DFT results

At the r2SCAN+rVV10 level, the cubic RbCaF<sub>3</sub>(110)/cubic Y<sub>3</sub>Al<sub>5</sub>O<sub>12</sub>(110) interface shows a minimum interfacial distance of 1.76 Å.
At the r²SCAN level, α-PbO2-type GeO2 (Pbcn) shows a shear modulus μ of 149 GPa and a tensile modulus of 375 GPa. Experimentally, GeO2 (amorphous, glass) has a Young's modulus of 43.3 GPa. Experimentally, GeO2 (rutile, P42/mnm) has a shear modulus of 150.9 GPa (293 K, Hill average of single-crystal elastic constants, ultrasonic pulse).
According to r²SCAN, Pd<sub>5</sub>AuAgIn<sub>5</sub> (#8) has a shortest Pd–neighbor distance in the first coordination shell of 2.727 Å and a largest Pd–ligand distance in the first coordination shell of 2.883 Å.
At the r2SCAN shifted to the HSE06 gap level, Fr<sub>2</sub>TcF<sub>6</sub> (#225) shows a lowest photon energy with direct absorption coefficient α<sub>dir</sub> ≥ 10 μm⁻¹ of 7.51 eV, a 589 nm absorption coefficient due to k-conserving transitions of 0.00 per μm and a photovoltaic efficiency limit of a 0.5 μm film from direct optical transitions of 0.0 %.
At the AM05 level, Cs<sub>4</sub>Cu<sub>2</sub>AuAg (#25) (remark: doubtful: it relaxed to a cell whose proportions differ from the given one's by over 8%) shows an atomic volume of 38.5 A^3/atom.
At the PBEsol level, Ti<sub>3</sub>ZrO (#221) shows an atomic volume of 14.8 A^3/atom.
According to r²SCAN, YAgZn<sub>3</sub> (#63) has a calculated band gap of 0.00 eV.
According to r²SCAN, Ta<sub>3</sub>Sn on top of N-terminated diamond(110) has an interfacial energy γ of 4.88 J/m2.
According to r²SCAN, NaCl-type ZrAs has an absorption cross section per unit volume of a small sphere in water from 400 to 700 nm of 18 μm²/μm³ and an absorption cross section per unit volume of a small sphere in water from 700 to 1350 nm of 11 μm²/μm³.
At the r²SCAN level, La<sub>3</sub>Cu<sub>3</sub>Sb<sub>4</sub> (#220) shows an atomic volume of 24.2 A^3/atom.
According to r²SCAN, ZrSn<sub>3</sub> (#63) has a Zr 4d PDOS at E<sub>F</sub> (states/eV/Zr atom) of 0.54, a Sn 5s PDOS at E<sub>F</sub> (states/eV/Sn atom) of 0.058 and a Sn 5p PDOS at E<sub>F</sub> (states/eV/Sn atom) of 0.17.
According to r2SCAN+rVV10, Cu2Sn3Cl8 (C2/m) has an occupied Cl 3p band centre relative to the VBM of -3.79 eV.
According to GFN1-xTB (tight binding), B<sub>2</sub>NP (#156) (+3% biaxial strain in the (10-10) plane) has a frequency of the lowest Γ-point optical mode (negative values denote imaginary frequencies) of 273.1 1/cm.
According to r2SCAN+rVV10, Ba3Ta2S8 (R-3m) has a ΔE<sub>f</sub> of -1.81 eV atom⁻¹.
According to r²SCAN, Cu<sub>5</sub>ZnAl<sub>4</sub> (#123) has an unscreened free-carrier plasma energy ħω_p of 6.56 eV, a minimum unscreened ħω_p over polarizations of 6.26 eV, a lowest plasmon excitation energy of 15.89 eV, a localized surface plasmon resonance quality factor −ε<sub>1</sub>/ε<sub>2</sub> at 633 nm of 0.41, a solar-weighted absorptance of an optically thick sample of 28 % and a visible light transmittance of a 10 nm film of 11 %.
According to r²SCAN, Zr<sub>5</sub>Co<sub>4</sub>Pt (#123) has a DOS at E<sub>F</sub> of 0.75 per eV per atom.